According to PET-OMat-S (machine-learned potential), LaGaSi in P-6m2, no. 187 has a cell volume V of 67.59 Å³, a number of atoms in the cell of 3 and a volume per atom of 22.53 Å³. At the r2SCAN+rVV10 level, BaScO3 in Pm-3m shows a cell volume V of 72.15 Å³ and a number of formula units Z of 1. According to r2SCAN+rVV10, SnSF2 in P1, no. 1 has a cell volume V of 985.0 Å³ and a number of formula units Z of 12. According to HSE06 hybrid DFT, V2PdNi in Cmmm has a cell volume V (Z = 2) of 100.8 Å³. According to PET-MAD-S 1.6 (machine-learned potential), Rb2AuGaCl6 in Fm-3m has a cell volume V (Z = 4) of 1052 Å³ and a volume per atom of 26.31 Å³. According to SevenNet-l3i5 (machine-learned potential), Hg2OTe in I-42d (remark: doubtful: it relaxed to a cell whose proportions differ from the given one's by over 8%) has a cell volume V (Z = 4) of 408.8 Å³. At the r2SCAN+D4 level, BaMgS2O8 in R-3, no. 148 shows a cell volume V (hexagonal axes, 36 atoms) of 450.5 Å³. According to r2SCAN+rVV10, Ga2AlAs3 in P31m, no. 157 has a cell volume V of 271.0 Å³ and a number of formula units Z of 2. At the r2SCAN+rVV10 level, VOF (vanadium(III) oxyfluoride) in P21/c, no. 14 shows a cell volume V (12 atoms) of 119.8 Å³. At the HSE03 level, HfTa2TiSi2 in Pmc21, no. 26 shows a cell volume V of 197.1 Å³ and a number of formula units Z of 2. At the DFT (PBEsol) level, SrBaMg4Sb4 in P2/m shows a cell volume V of 306.1 Å³ and a number of atoms in the cell of 10. According to r2SCAN meta-GGA, SnPb3Se3Te in R3m has a cell volume V (hexagonal axes) of 804.0 Å³ and a number of atoms in the cell of 24. According to OFR2, AsAl3N2P2 in P3m1, no. 156 has a cell volume V of 125.2 Å³ and a number of formula units Z of 1. At the SevenNet-0 (machine-learned potential) level, Cs2Pb2Br3I3 in Pmmm, no. 47 shows a cell volume V (10 atoms) of 478.8 Å³. At the r2SCAN meta-GGA level, La4GaAl3 in Pmm2, no. 25 shows a cell volume V of 235.1 Å³, a number of formula units Z of 1 and a volume per atom of 29.39 Å³. According to r2SCAN meta-GGA, CsMg2Zn2As3 in Pmmm, no. 47 has a cell volume V of 200.3 Å³, a number of formula units Z of 1 and a volume per atom of 25.03 Å³.